Task: estimate the r²SCAN result for W2N in P63/mmc.
Answer: rms displacement of W along c at 298 K 0.045 Å, √⟨u_⊥c²⟩ of W at 298 K 0.049 Å, rms displacement of N along c at 298 K 0.062 Å and √⟨u_⊥c²⟩ of N at 298 K 0.059 Å

Q: What does r²SCAN give for CoFeB in Fmmm?
A: The shear modulus is 148 GPa, the elastic modulus is 374 GPa, the Poisson's ratio is 0.26, the theoretical density is 7.87 g/cm3, the modulus of hydrostatic compression is 263 GPa and the universal elastic anisotropy index is 0.06.

Q: What does LDA give for Zr4S5Se2Te in P3m1?
A: The average DOS within approximately ±0.4 eV of the Fermi level is 0.499 states/eV per atom.

Task: estimate the r²SCAN+rVV10 result for TcMoBr7 in P-1.
Answer: volume per atom 28.2 Å³ per atom

Q: What does r²SCAN give for CuNiBaAs2 in I-4m2?
A: The electron occupation of the 5p subshell per barium atom is 6.0, the Ba 5p-band center vs. EF (occupied states) is -13.66 eV, the electron occupation of the 3d subshell per nickel atom is 8.9, the Ni 3d-band center vs. EF (occupied states) is -1.92 eV, the electron occupation of the 3d subshell per copper atom is 9.7 and the Cu 3d-band center vs. EF (occupied states) is -3.39 eV.

Q: What does r²SCAN give for the (131) surface of V2NiRh3 in Cmmm (ending in V2NiRh3 over V2NiRh3)?
A: The V magnetic moment (topmost sites, within atomic spheres) is 1.53 Bohr magnetons.

Q: What does r²SCAN+U give for Co2SrRaO6 in Amm2?
A: The separation of the two highest valence bands in the VBM spin channel is 0.29 eV.

Q: What does r²SCAN give for PtVB in Cmcm?
A: The B0 is 260 GPa.

Q: What does r²SCAN+rVV10 give for single-layer MoSSe (S side down)/antimony(01-12)?
A: The work of separation without relaxation is 0.365 J m⁻², the interlayer distance is 3.45 Å and the work function Φ of the contact is 4.33 eV.

Task: estimate the r²SCAN result for Ca2BN2H in Pnma.
Answer: C44 10.2 GPa, C55 37.3 GPa and C66 33.4 GPa

Q: What does r²SCAN+rVV10 give for La6SnSb5 in C2/m?
A: The product of resistivity and electron mean free path along the least favourable axis is 36.3 ×10⁻¹⁶ Ω m².

Task: estimate the r²SCAN+U result for FeLaO3 in Imma.
Answer: C44 87.7 GPa, C55 77.3 GPa and C66 48.8 GPa

Q: What does r²SCAN give for AlYb2Si2 in P4/mbm?
A: The ΔEf is -0.65 eV/atom.

Q: What does r²SCAN give for Ir3ScSi7 in R-3c?
A: The C_abs/V of a small sphere in water (400–700 nm) is 6.8 μm²/μm³ and the C_abs/V of a small sphere in water (700–1350 nm) is 1.8 μm²/μm³.

Task: estimate the HSE06 result for Pu2O2S in P-3m1.
Answer: calculated direct gap Eg^dir 2.28 eV

Q: What does PBEsol give for GaIn5P5As in P3m1 (biaxially strained by -2% in the (11-20) plane) (remark: without LO-TO splitting)?
A: The highest-frequency Γ mode without LO–TO splitting is 367 cm-1.

Q: What does r²SCAN with HSE06 band edges give for F_O in low-temperature WLa2O6 (4a site at x = 0.03, y = 0.94, z = 0.07, growth conditions giving the lowest defect formation energy) (remark: further charges may be stable)?
A: The ΔHf (EF = E_VBM + Eg/2) is -0.97 eV.

Task: estimate the r²SCAN result for In2Pd in Fm-3m (remark: doubtful).
Answer: average DOS within approximately ±0.4 eV of the Fermi level 0.321 states/eV per atom

Q: What does r²SCAN+U+rVV10 give for Fe2NaFrCl8 in C2/m?
A: The hull distance is 27 meV per atom, the theoretical density is 2.93 g/cm3 and the energy of formation including the spin-orbit interaction is -1.437 eV/atom.

Task: estimate the r²SCAN+rVV10 result for Sr8SbP4 in C2/m.
Answer: product of resistivity and electron mean free path along the least favourable axis 276 ×10⁻¹⁶ Ω m² and spin polarization P of the electric current 8 %

Q: What does r²SCAN+rVV10 give for C11H12O5 in Cc?
A: The VB1–VB2 splitting is 0.00 eV.

Task: estimate the r²SCAN result for Rb2NpW3O12 in R-3m.
Answer: net spin moment 0.00 μB per atom

Task: estimate the r²SCAN on a learned potential's paths result for fluorine vacancy diffusion in AlMgNa2F7 in Imma (ion charge: -1, path: the easiest that leads in all three directions).
Answer: migration barrier Em for 3D percolation 0.47 eV

Task: estimate the r²SCAN+rVV10 result for a randomly mixed alloy of Si0.625Cr0.375Se2 in P2_1/c.
Answer: ΔEf -0.42 eV/atom

Q: What does r²SCAN+U give for Ni2F5 in C2/m?
A: The average Bader charge of Ni is 1.67 e and the average Bader charge of F is -0.67 e.

Q: What does r²SCAN give for Mo2GdCsO8 in P2/c?
A: The EFG Vzz (Cs) is 6.89 ×10²¹ V/m², the electric field gradient asymmetry η at the cesium nucleus is 0.47, the abs(CQ) for Cs is 0.571 MHz, the frequency of the uppermost Cs NQR line is 0.120 MHz, the EFG Vzz (Gd) is -12.8 ×10²¹ V/m² and the electric field gradient asymmetry η at the gadolinium nucleus is 0.06.

Task: estimate the r²SCAN result for Sr5InSi2 in I4/mcm.
Answer: mean Bader atomic volume of strontium 24.3 Å3, mean Bader atomic volume of indium 73.5 Å3 and mean Bader atomic volume of silicon 42.0 Å3

Task: estimate the r²SCAN result for AlGa2Lu(001) in Cmcm.
Answer: surface energy γ 1.23 J m⁻²

Q: What does r²SCAN give for the (Al_Si + Na_i) complex in low quartz (SiO2)?
A: The association energy (> 0 is attractive) for Al_Si^0 + Na_i^1+ → (Al_Si-Na_i)^1+ is 0.31 eV and the association energy (> 0 is attractive) for Al_Si^1- + Na_i^1+ → (Al_Si-Na_i)^0 is 1.21 eV.

When InSb (F-43m) is measured, the density is 5.76 g/cm³ (single crystal) and the cohesive energy is 2.79 eV per atom (atomisation enthalpy).
Q: What does r²SCAN+rVV10 give for InSb in P-3m1?
A: The theoretical density is 5.61 g/cm3, the energy above the convex hull of competing phases is 54 meV per atom, the crystal binding energy relative to isolated atoms is 2.87 eV/atom and the electronic density of states at the Fermi level N(EF) is 0.03 per eV per atom.

Q: What does r²SCAN give for cubic NbBaO3(211)?
A: The surface energy γ is 1.49 J m⁻².

Q: What does HSE12 give for Sn4Ni2Pd in R-3m (under 8 GPa pressure)?
A: The volume per atom is 17.7 Å³ per atom.